Calculated properties

| Formula | Space group | Case | Functional | Work function [eV] |
|---|---|---|---|---|
| Al₄Co₅Fe(105) slab | P4/mmm | - | r2SCAN meta-GGA | 4.79 |
| Sc3NiC4 | Immm | (114) surface, no spin | r2SCAN meta-GGA | 3.00 |